{"compound": "CoYF₅", "space_group": "C2/c, monoclinic", "method": "r²SCAN+U", "elastic constant (C44) [GPa]": 36.5, "elastic constant (C55) [GPa]": 64.5, "elastic constant (C66) [GPa]": 19.9, "elastic constant (C15) [GPa]": 67.7, "elastic constant (C25) [GPa]": -21.4, "elastic constant (C35) [GPa]": -20.4}
{"compound": "SnZrIr₂", "space_group": "P6₃/mmc, hexagonal", "method": "r²SCAN", "field gradient Vzz (Zr) [×10²¹ V/m²]": -2.39, "field gradient's asymmetry (Zr)": 0.00, "quadrupole coupling size (Zr) [MHz]": 10.2, "highest NQR line (Zr) [MHz]": 3.05, "field gradient Vzz (Sn) [×10²¹ V/m²]": 15.1, "field gradient's asymmetry (Sn)": 0.00}
{"compound": "MnZnBi₂O₆", "space_group": "P4mm, tetragonal", "method": "r²SCAN+U", "Neel temperature [K]": 9.9, "mean field temperature [K]": 12, "Curie Weiss temperature [K]": 4.8, "magnon bandwidth [meV]": 3.1, "fastest magnon speed [km/s]": 0.71}
{"compound": "InIrTi₂", "space_group": "P4/mmm, tetragonal", "method": "r²SCAN", "plasma frequency [eV]": 3.16, "rms Fermi velocity [×10⁵ m/s]": 2.80, "resistivity times mean free path [×10⁻¹⁶ Ω m²]": 15.1, "lowest plasma frequency [eV]": 2.25, "highest plasma frequency [eV]": 3.53, "resistivity times mean free path along best axis [×10⁻¹⁶ Ω m²]": 12.0}
{"compound": "C₁₄H₂₀O₃", "space_group": "P-1, triclinic", "method": "r²SCAN+rVV10", "energy above hull [meV/atom]": 173, "cohesive energy [eV/atom]": 4.62, "density [g/cm³]": 1.37}
{"compound": "In₃Ag₃TeSe₅", "space_group": "Cm, monoclinic", "method": "GGA-PBEsol", "volume [Å³/atom]": 22.4}
{"compound": "Cu2Ga2Se3Te", "space_group": "C2", "system": "+2.4% shear strain between [100] and [010]", "method": "HSE", "lowest optical phonon at the zone centre (negative if imaginary) [cm⁻¹]": 61.52}
{"compound": "AlIn₂ScN₄", "space_group": "R-3m, rhombohedral", "system": "pressurized to 2 GPa", "method": "GGA-PBEsol", "lowest optical phonon at the zone centre (negative if imaginary) [cm⁻¹]": 95.62, "mean lattice thermal conductivity at 300 K [W/(m K)]": 7.769, "lattice thermal conductivity across the c axis at 300 K [W/(m K)]": 8.507, "lattice thermal conductivity along the c axis at 300 K [W/(m K)]": 6.294, "mean lattice thermal conductivity at 300 K with a single isotope of each element [W/(m K)]": 7.775}
{"compound": "FeCo₅O₁₂", "space_group": "C2/m, monoclinic", "method": "r²SCAN + SOC", "orbital moments (spins along [102], Fe) [μB]": 0.005, "orbital moments (spins along b, Fe) [μB]": 0.014}
{"compound": "BiFeYLa₂", "space_group": "P4/mmm, tetragonal", "method": "r²SCAN+rVV10", "shear modulus [GPa]": 38.2, "Young's modulus [GPa]": 94.0, "Poisson ratio": 0.23, "density [g/cm³]": 7.58, "hydrostatic bulk modulus [GPa]": 58.3, "universal anisotropy index": 0.11}
{"compound": "PN₄H₈Cl", "space_group": "Pbcn, orthorhombic", "method": "r²SCAN+rVV10", "electron density of states mass [m_e]": 0.48, "effective density of conduction states at 300 K [per cm³]": 8.4e+18, "distance to the next conduction band [eV]": 0.51, "hole mass [m_e]": 7.2, "hole density of states mass [m_e]": 6.8, "effective density of valence states at 300 K [per cm³]": 4.4e+20}
{"compound": "LaSn₃ (110)/ZrS₂ (0001) interface", "method": "r²SCAN+rVV10", "shortest distance across [Å]": 2.80, "interface dipole [eV]": -2.03}